First-principles data

Compound  Space group  System  observed  Functional  Remark  Result
barium gold zinc germanide Ba2Au4Zn3Ge  #115  -  -  DFT (r2SCAN)  -  calculated SOC-corrected band gap 0.00 eV
C14H20N2S2  #2  -  -  r²SCAN+rVV10  -  electron effective mass me* at 8° to [1−10] 2.5 mₑ; me* (20° from [100]) 3.8 mₑ; electron effective mass along a direction 4° from the reciprocal axis c* 25 mₑ
ScAsTe  P4/nmm  -  -  r²SCAN+rVV10  -  net magnetization 0.00 μB per atom
TiMo5Al2 intermetallic  #115  -  -  hybrid DFT (HSE06)  -  atomic volume 15.0 Å³/atom
SbBiTe3  #12  -  -  rev-vdW-DF2  -  ΔEf -0.15 eV atom⁻¹
lanthanum copper aluminum germanide La2Cu4AlGe3  #115  -  -  DFT (r2SCAN)  -  small-sphere absorption in water over the 400–700 nm range 16 μm²/μm³; small-sphere absorption in water over the 700–1350 nm range 7.7 μm²/μm³
CuTi3Sn2(PO4)6  P1  -  -  hybrid DFT (HSE06)  -  maximum absolute local magnetic moment on Cu (atomic-sphere integration) 0.80 Bohr magnetons
lutetium zinc silicide Lu3Zn4Si2  #189  -  -  DFT (PBEsol)  -  lowest zone-center optical phonon frequency (negative if imaginary) 94.61 cm-1
AlTeI  #12  -  -  r²SCAN+rVV10  -  aluminum electric field gradient (Vzz) -1.07 ×10²¹ V/m²; Al-site field-gradient asymmetry parameter 0.06; unsigned quadrupole coupling constant (QCC) of Al 3.78 MHz; highest zero-field quadrupole resonance frequency of the Al nuclei 1.13 MHz; tellurium electric field gradient (Vzz) -9.56 ×10²¹ V/m²; Te-site field-gradient asymmetry parameter 0.91
TmNi4Cd intermetallic  #216  -  -  DFT (r2SCAN)  -  plasma frequency 3.77 eV; rms electron group velocity at EF 3.43 ×10⁵ m/s; λ × ρ0 12.3 ×10⁻¹⁶ Ω m²
Mo2Se3S  #156  hole carriers  -  r²SCAN+SOC  The undoped crystal's own electrons and holes change the coefficient by 10 μV/K or more up to 10¹⁹ per cm³ at 900 K, and the second set's often at heavier doping and lower temperature too. Those values hang on the gap, and on giving electrons and holes the same relaxation time. r2SCAN usually makes a gap too narrow. HSE06 gives these bands a gap of 1.19 eV  Seebeck coefficient (1e+18 cm⁻³ doping, 600 K) 571 μV/K; Seebeck coefficient (1e+19 cm⁻³ doping, 600 K) 376 μV/K; Seebeck coefficient (1e+20 cm⁻³ doping, 600 K) 189 μV/K; Seebeck coefficient (1e+21 cm⁻³ doping, 600 K) 76 μV/K
infinite-layer NiYO2  -  -  -  HISS  -  calculated energy gap 0.00 eV
orthorhombic CuLa2O4  -  -  density 7.03 g/cm³ (single crystal, annealed in N2)  DFT (r2SCAN)  -  distance to the convex hull 25 meV atom⁻¹; cohesive energy of the solid 6.15 eV atom⁻¹; volumetric mass density 7.05 g/cm3
CaLaPdGa intermetallic  #38  -  -  DFT (r2SCAN)  -  imaginary part of the interband dielectric function at 3 eV 7.5; imaginary part of the interband dielectric function at 5 eV 5.8
CaTiO3  Cmcm  holes  -  r²SCAN+SOC  -  maximum PF/τ at room temperature 12 ×10¹⁰ W/(m K² s); maximum PF/τ at 600 K 29 ×10¹⁰ W/(m K² s); maximum PF/τ at 900 K 46 ×10¹⁰ W/(m K² s)
C10H10N2O3  #4  -  -  r²SCAN+rVV10  -  calculated energy gap 3.90 eV
hexagonal Na3Sb(10-10)/trigonal SiO2(10-10)  -  -  -  r²SCAN+rVV10 with HSE06 band edges  -  valence band lineup (Na3Sb measured from SiO2) 4.02 eV; conduction band lineup (Na3Sb measured from SiO2) -2.95 eV
CsGa(SeO4)2  P-3  -  -  r²SCAN+SOC  -  valence-band spin splitting Δv 0.00 meV; VB spin-splitting coefficient α 0.00 eV Å; spin splitting of the conduction band 0.00 meV; spin-splitting parameter α of the conduction band 0.00 eV Å
magnesium sulfide MgS  #160  hole carriers  -  r²SCAN+SOC  -  Seebeck coefficient (1e+18 cm⁻³ doping, 600 K) 758 μV/K; Seebeck coefficient (1e+19 cm⁻³ doping, 600 K) 560 μV/K; Seebeck coefficient (1e+20 cm⁻³ doping, 600 K) 365 μV/K
rubidium barium tin phosphide Rb4Ba2SnP4  #9  -  -  r²SCAN+rVV10  -  atomic volume 34.3 Å³/atom
tetragonal ZnGeP2(100)/cubic GaP(100) interface, coincidence cell 2  -  -  -  r²SCAN+rVV10  -  minimum film–substrate interatomic distance 2.31 Å
TaMn2Ni9 intermetallic  #123  -  -  DFT (r2SCAN)  -  manganese electric field gradient (Vzz) 0.11 ×10²¹ V/m²; Mn-site field-gradient asymmetry parameter 0.00; unsigned quadrupole coupling constant (QCC) of Mn 0.910 MHz; highest zero-field quadrupole resonance frequency of the Mn nuclei 0.273 MHz
cubic Ni3Ge(111)/hexagonal C(0001) interface  -  -  -  r²SCAN+rVV10  -  ideal work of separation 0.48 J m-2; shortest distance across the interface 3.31 Å; contact potential difference 0.79 eV
IrPTe  #61  arsenic-on-phosphorus substitution, at the allowed chemical potentials that minimize its formation energy  -  r²SCAN with HSE06 band edges  -  ΔHf (EF = E_VBM + Eg/2) 0.03 eV
copper indium hafnium selenide CuInHfSe3  #63  -  -  DFT (r2SCAN)  -  occupation n_4p per Se atom 4.6; band center ε_4p − E_VBM of occupied Se states -3.39 eV
CaH2CdO2Cl2  #156  -  -  r²SCAN+D4  -  static k value 7.4
magnesium mercury cadmium selenide Mg2HgCdSe4  #121  mercury on the cadmium site, at the allowed chemical potentials that minimize its formation energy  -  r²SCAN+rVV10 with HSE06 band edges  -  ΔHf (EF = E_VBM + Eg/2) 0.08 eV
w-BN  #186  uniaxial strain ε = -1.5% along [11-20]  unstrained BN (cubic, F-43m): thermal conductivity 6 W/(cm K), or 600 W/(m K) (300 K); unstrained BN (h-BN, P63/mmc): thermal conductivity 602 W/(m K) (in the basal plane, 298 K, trilayer, uncertainty 247); unstrained BN (hexagonal (α-BN), P63/mmc): thermal conductivity 2.9 W/(m K) (along c)  DFT (r2SCAN)  -  lowest zone-center optical phonon frequency (negative if imaginary) 485.9 cm-1; average lattice thermal conductivity at room temperature 702.3 W/(m·K); κL (⊥ c, 300 K) 722.0 W/(m·K); lattice thermal conductivity κL along c at room temperature 662.8 W/(m·K); κl,avg (300 K, no isotope scattering) 1384 W/(m·K)
β-Ga2O3  -  defect pair of an aluminum-on-gallium substitution and a fluorine-on-oxygen substitution  -  PBE0  -  binding energy of the complex for (Al_{Ga}–F_{O})^+ from Al_{Ga}^0 + F_{O}^+ (positive if bound) 0.00 eV
orthorhombic perovskite FeTbO3  -  -  -  PBE+U  of the electrons alone, at long wavelengths  n 2.51; birefringence δ 0.0746
lanthanum bismuth oxide La4Bi2O9  #1  lead-on-bismuth substitution, site at 0.62 0.08 0.32, multiplicity 1, Wyckoff letter a  -  DD-RSH-CAM  further charges may be stable  charge-state transition level (0/-) referenced to the VBM 1.57 eV; charge-state transition level (0/-) under the CBM 3.01 eV
Al2In2PSbAs2  #6  -  -  mBEEF  -  ΔEf -0.40 eV atom⁻¹